Computed values

Calculations on the (110) AgHfInPd surface (#216) (film thickness 4.7 Å) with hybrid DFT (HSE06) yield an average DOS within approximately ±0.2 eV of the Fermi level of 0.517 states/eV per atom.
With hybrid DFT (HSE06), we obtain for Y3CoO6 (Cmc21) a calculated minimum direct energy gap of 3.31 eV.
With r²SCAN+D3(BJ)-ATM, we obtain for GaO4Ta (#216) an orientationally averaged electronic relative permittivity εr,∞ of 2.247, a static refractive index n(0) averaged over directions of 1.499 and a double refraction (ne − no) of 0.000.
With DFT (r2SCAN), we obtain for CoGa2S4 (I-42m) (at 300 K) an ω at 50% κph accumulation of 55 cm^-1 and an ω at 90% κph accumulation of 110 cm^-1.
Calculations on BiSc2 (#129) with DFT (r2SCAN) yield a reflectance at 450 nm of 39 %, a reflectance at 550 nm of 36 %, a reflectance at 633 nm of 41 % and a reflectance at 650 nm of 44 %.
With DFT (r2SCAN), we obtain for the (0001) RhSi3Y2 surface (#194) (outermost layer a half-occupied layer of Y, subsurface Rh) an average surface energy of 1.84 J m⁻² and an average isotropic surface stress (positive = tensile) of -0.2 N/m.
Calculations on the (010) K2Ca(SO4)2·H2O surface (#11) (outermost layer K, subsurface 2 O) with DFT (r2SCAN) yield a directionally averaged tensile surface stress of 0.3 N/m.
Calculations on Ga3N3OZn (#1) with DFT (r2SCAN) yield an elastic modulus c45 of 0.9 GPa, an elastic modulus c46 of 0.5 GPa and an elastic modulus c56 of 0.1 GPa.